[r²SCAN+rVV10] amorphous Si54B21Al16Y9 oxynitride with 47% N (remark: a learned potential made the glass): density (d) = 2.932 g/cm3, elastic modulus (E) = 125.071 GPa, avg. CN of cations = 3.996, avg. bond length = 1.768 angstrom, energy of formation ΔE_f = -2.047 eV atom⁻¹
[r2SCAN] tetragonal BaRuAs in P4/nmm: theoretical density = 5.949 g/cm3, mean NN distance = 2.748 angstrom, cell parameter a = 4.199 angstrom, c-axis length = 9.919 angstrom, mean distance d_avg of the 10 nearest atoms from the Ba site = 3.582 angstrom
[r²SCAN+rVV10] tetragonal SrCaCl₄F₁₆ in P422: theoretical density = 2.75 g/cm3, energy above the lowest-energy combination of other phases = 42 meV per atom, E_coh = 2.73 eV atom⁻¹
[r²SCAN+rVV10] tetragonal NaCuTe in P4/nmm: theoretical density = 5.37 g/cm3, energy above the lowest-energy combination of other phases = 28 meV per atom, E_coh = 3.15 eV atom⁻¹